{"compound": "Y₄AgTe₂Se", "space_group": "P2/m", "method": "r2SCAN+rVV10", "Re εr at 633 nm wavelength": 0.62, "imaginary dielectric function ε2(633 nm)": 7.5}